Calculated properties

With PET-OMat-S (machine-learned potential), we obtain for MgPd₂Al (Fm-3m) a unit cell volume of 243.7 Å³, a number of formula units Z of 4 and a volume per atom of 15.23 Å³.

With PBE, we obtain for TaNbC₂ (Pmm2) a conventional cell volume of 46.51 Å³, a number of atoms in the cell of 4 and a volume per atom of 11.63 Å³.

With r²SCAN, we obtain for Th₃MnSb₄N₂ (P4mm) a cell volume (20 atoms) of 493.2 Å³ and a volume per atom of 24.66 Å³.

Calculations on In₄NPSb₂ (R3m) with MACE-MPA-0 (machine-learned potential) yield a unit cell volume (hexagonal axes) of 674.0 Å³, a number of formula units Z of 3 and a volume per atom of 28.08 Å³.

Calculations on Co₃GaSnS₂ (R-3m) with PET-OMat-S (machine-learned potential) yield a conventional cell volume (hexagonal axes) of 312.3 Å³, a number of formula units Z of 3 and a volume per atom of 14.87 Å³.

Calculations on K₂SrOsO₆ (Fm-3m) with SevenNet-l3i5+D3(BJ) (machine-learned potential) yield a unit cell volume of 641.8 Å³, a number of atoms in the cell of 40 and a volume per atom of 16.05 Å³.

With optB88-vdW, we obtain for Sc5Si3 (P63/mcm) a volume of the conventional unit cell of 312.3 Å³, a number of atoms in the cell of 16 and a volume per atom of 19.52 Å³.

With r²SCAN, we obtain for CsGa₇ (R-3m) a volume of the conventional unit cell (hexagonal axes, 48 atoms) of 1104 Å³ and a volume per atom of 23.00 Å³.

With PET-OMat-S (machine-learned potential), we obtain for LaZrPd2Sb2 (P-3m1) a unit cell volume (6 atoms) of 135.7 Å³.

With r²SCAN+rVV10, we obtain for Cs₃VTe₄ (P2₁3) a unit cell volume (Z = 4) of 1438 Å³.

With r²SCAN, we obtain for dimanganese nitride (Cmcm) a volume of the conventional unit cell of 132.0 Å³ and a number of formula units Z of 4.

With optB88-vdW, we obtain for SnGeS₄ (P2/m) a unit cell volume of 131.0 Å³, a number of formula units Z of 1 and a volume per atom of 21.83 Å³.

Calculations on Hg₂CdZnTe₄ (I-42m) with r²SCAN+rVV10 yield a volume of the conventional unit cell of 526.1 Å³ and a number of formula units Z of 2.

Calculations on Pd₃H₄ (Fm-3m) with r²SCAN+rVV10 yield a unit cell volume of 555.0 Å³ and a number of formula units Z of 8.

Calculations on La₂Mn₆CrRh₇O₂₄ (R-3) with HSE06 yield a cell volume (hexagonal axes) of 1253 Å³ and a number of atoms in the cell of 120.

With r²SCAN, we obtain for Ga₃AlAs₂Bi₂ (Pmm2) a cell volume of 217.5 Å³ and a number of atoms in the cell of 8.

With GFN1-xTB (tight binding), we obtain for Ga₂PAs (P3m1) a cell volume of 278.3 Å³ and a number of formula units Z of 3.

Calculations on Hg2SeTe (R-3m) with PBE yield a volume of the unit cell (hexagonal axes) of 323.7 Å³, a number of atoms in the cell of 12 and a volume per atom of 26.97 Å³.

With LDA, we obtain for chromium nitride (I4/mmm) a conventional cell volume of 32.43 Å³ and a number of atoms in the cell of 4.

With MACE-MPA-0 (machine-learned potential), we obtain for Ta₇Rh₆ (R-3m) a unit cell volume (hexagonal axes) of 633.1 Å³ and a number of formula units Z of 3.

Calculations on potassium tantalate (Cmcm) with PBE yield a unit cell volume (Z = 4) of 411.8 Å³.

With LDA, we obtain for HgCu₂SiS₂Se₂ (Fmm2) a conventional cell volume of 632.0 Å³ and a number of formula units Z of 4.

With PBEsol, we obtain for HfZrGa₂ (Amm2) a unit cell volume of 147.5 Å³ and a number of atoms in the cell of 8.

Calculations on V₂SbS (R3m) with optB86b-vdW yield a volume of the conventional unit cell (hexagonal axes) of 195.3 Å³ and a number of atoms in the cell of 12.

With PBEsol, we obtain for HfZrB₂ (P4/mmm) a unit-cell volume of 56.23 Å³ and a number of atoms in the cell of 4.

Calculations on reidite (zirconium silicate) with rigid-ion Morse (force field) yield a volume of the unit cell (24 atoms) of 238.5 Å³.

With r²SCAN+rVV10, we obtain for NaLiBeI₄ (I-4) a volume of the conventional unit cell of 473.9 Å³ and a number of atoms in the cell of 14.

Calculations on Ba₂As (I4/mmm) with PBEsol yield a unit-cell volume of 428.0 Å³, a number of formula units Z of 4 and a volume per atom of 35.66 Å³.

Calculations on NbPd₂ (Fmmm) with PET-OMAD-S (machine-learned potential) yield a volume of the unit cell (Z = 4) of 186.7 Å³.

With r²SCAN+D3(BJ)+SOC, we obtain for TaNb₂Te₆H₃ (Cm) a unit cell volume (Z = 2) of 489.5 Å³ and a volume per atom of 20.39 Å³.

Calculations on SnBi₂Po₄ (R-3m) with r²SCAN+rVV10 yield a volume of the conventional unit cell (hexagonal axes, 21 atoms) of 751.4 Å³.

Calculations on Ni₂CuSn (Amm2) with PBEsol yield a unit cell volume of 205.1 Å³ and a number of formula units Z of 4.